Computed values

crystal & space group & system & functional & result \\
\hline
Au5In & R32 & - & r²SCAN & ε$_2$^inter(0.5 eV) 20; ε$_2$^inter(0.75 eV) 47; ε$_2$^inter(1 eV) 55; ε$_2$^inter(1.25 eV) 31; ε$_2$^inter(1.5 eV) 14; ε$_2$^inter(2 eV) 6.2 \\
NaInPu2Cl8 & P2/m & - & r2SCAN+U & Cl 3p orbital occupancy per atom 5.4; centre of gravity of the occupied Cl 3p states with respect to the top of the valence band -3.03 eV \\
rhombohedral MgZrO$_3$ & R3c & CB electrons & HSE06+SOC & Seebeck coefficient at room temperature and a carrier concentration of 1e+18 cm⁻³ -750 μV K⁻¹; Seebeck coefficient at room temperature and a carrier concentration of 1e+19 cm⁻³ -552 μV K⁻¹; Seebeck coefficient at room temperature and a carrier concentration of 1e+20 cm⁻³ -355 μV K⁻¹; Seebeck coefficient at room temperature and a carrier concentration of 1e+21 cm⁻³ -167 μV K⁻¹ \\
rhombohedral Y$_4$AgZnAl$_2$ & R-3m & - & r²SCAN & optical dielectric constant (real part, 633 nm) 1.1; optical dielectric constant (imaginary part, 633 nm) 21 \\
monoclinic La$_4$Pd$_2$Ga$_5$ & P2/m & - & r²SCAN & unscreened Drude plasma energy 3.46 eV; lowest principal unscreened plasma frequency 2.50 eV; lowest-energy plasmon 12.60 eV; −Re(ε)/Im(ε) at a wavelength of 633 nm 0.41; α$_s$ (opaque sample) 37 %; visible transmittance T$_{vis}$ at a film thickness of 10 nm 29 % \\
Pd5Pt2Ga3 & C2/m & - & r²SCAN & V/N 14.7 Å³/atom \\
monoclinic ordered Sr$_2$CuW$_{0.2}$Mo$_{0.8}$O$_6$ & C2/m & - & r2SCAN shifted to the HSE06 gap & zero-frequency electronic refractive index 2.22; ε$_{inf}$ 4.94; real refractive index (589 nm) 2.32; long-wavelength refractive-index anisotropy 0.200; double refraction for 589 nm light 0.261; Abbe coefficient 16 \\
orthorhombic ZrAlSb$_2$ & Amm2 & - & r²SCAN & optical dielectric constant (real part, 633 nm) 12; optical dielectric constant (imaginary part, 633 nm) 18 \\
trigonal Sr$_3$CuFe$_2$O$_9$ & P-3m1 & - & r2SCAN+U & N(E$_F$) 0.34 per eV per atom \\
H-type La$_2$Si$_2$O$_7$ (010) & - & outermost layer a half-occupied layer of O, subsurface O, from the bulk band edges & r²SCAN & CBM depth below vacuum 2.18 eV \\
orthorhombic BiB$_3$O$_6$ & - & at 300 K & r²SCAN & cubic anharmonic force as a percentage of the harmonic force at classical thermal displacements 10; percentage contribution of four-phonon processes to the scattering of heat-carrying phonons 7; 100 × κ$_C$/(κ$_P$ + κ$_C$) 10 \\
triclinic CaCrP$_2$O$_7$ & P-1 & - & r2SCAN+U & stiffness coefficient c$_{24}$ -13.6 GPa; stiffness coefficient c$_{25}$ 21.2 GPa; stiffness coefficient c$_{26}$ 31.1 GPa; stiffness coefficient c$_{34}$ -7.3 GPa; stiffness coefficient c$_{35}$ -1.7 GPa; stiffness coefficient c$_{36}$ -10.2 GPa \\